Computed values

Task: estimate the PBEsol result for orthorhombic FePdB2 (Pmc21).
Answer: unit cell volume 71.38 Å³, number of atoms in the cell 8 and volume per atom 8.922 Å³

Task: estimate the PET-MAD-S 1.6 (machine-learned potential) result for monoclinic Sc6PBi5 (C2/m).
Answer: cell volume V (Z = 2) 617.4 Å³

Q: What does r²SCAN+rVV10 give for tetragonal MgGeS2 (P4/mmm)?
A: The cell volume is 73.84 Å³ and the number of formula units Z is 1.

Task: estimate the PBEsol result for rhombohedral CsO3Cl (R3m).
Answer: cell volume V (hexagonal axes) 290.6 Å³ and number of atoms in the cell 15